DFT results

monoclinic Rh2Sc3Ge4 in C2/m; r2SCAN; single-crystal elastic constant C46 1.6 GPa
Li3Ag3ZnF8 in R-3m; r2SCAN; effective mass of conduction electrons within the a–b plane 0.80 m0; electron effective mass along c 0.61 m0
rhombohedral ZnCd4STe4 in R3m; Stillinger-Weber (force field); atomic volume 31 Å^3/atom
tetragonal BiCu2Mg2Sb in P-4m2; PBEsol; atomic volume 20 Å^3/atom
orthorhombic nickel sulfate in Cmcm; PBE0; heat of formation -1.5 eV per atom [observed: formation enthalpy -889.1 kJ/mol, or -1.5358 eV/atom (298 K)]
NaLiBe2As2 in P-3m1; r2SCAN; heat of formation -0.5 eV per atom
tetragonal Zn2Rh4Mg2B in I4/mmm; r2SCAN; interband contribution to ε2 at 3 eV 13; interband contribution to ε2 at 5 eV 6.1
cubic Cs2PoI6 in Fm-3m, (110) plane strained biaxially by +1.5%; optB88-vdW; strain energy 1.668 meV/atom; average in-plane normal stress (+ tensile, − compressive) 0.364 GPa